Bi₂OF₄ (space group C2/c, #15) / r2SCAN+rVV10 / mean on site force constant (Bi): 193 N/m / mean on site force constant (O): 179 N/m / mean on site force constant (F): 75 N/m
Ta₁₂CrGa₅C₆ (tantalum chromium gallium carbide) (space group P6̄2m, #189), double counting: fixed, bands: r2scan, kelvin: 600 / r2SCAN+DMFT at 600 K with a fixed double counting / magnetic ions' share of the states at the poorer edge of the gap by DMFT, taken as 0 if there is no gap or a wide band sets it: 0.00 %
Yb-Ni compound YbNi₃ (space group R3̄m, #166), (0001) slab, Ni termination above Yb / r²SCAN / work function: 3.47 eV
tetragonal ZrO₂(001) covered by WN(101̄2) / r2SCAN+rVV10 / shortest distance across: 1.87 Å